Within r²SCAN+U, CaMnAl2O6 in P21/c is found to have a unit-cell volume (80 atoms) of 781.6 Å³ and a volume per atom of 9.770 Å³.